DFT results

| Formula | Symmetry | Case | Theory | Median phonon mean free path for heat conduction [nm] | Median speed of heat-carrying phonons [km s⁻¹] | Median lifetime of heat-carrying phonons [ps] |
|---|---|---|---|---|---|---|
| LiInRh4O8 | No. 216 | at 300 K | r2SCAN meta-GGA | 130 | 3.0 | 36 |
| Sr3ZnPdO6 | No. 167 | at 300 K | r2SCAN meta-GGA | 13 | 3.0 | 3.8 |
| BaAu2GeSe2S2 | C2 | at 600 K | r2SCAN+rVV10 | 6.2 | 1.2 | 5.1 |
| rutile-type MgH2 | - | at 600 K | r2SCAN meta-GGA | 14 | 4.8 | 2.9 |
| MoO3 | No. 173 | at 300 K | r2SCAN meta-GGA | 43 | 3.2 | 10 |
| La2HfSe5 | No. 62 | at 600 K | r2SCAN meta-GGA | 7.1 | 1.9 | 3.4 |
| LiLuF4 | I41/a | at 300 K | r2SCAN meta-GGA | 42 | 2.3 | 17 |
| La2HfO5 | Pnma | at 600 K | r2SCAN meta-GGA | 25 | 2.5 | 10 |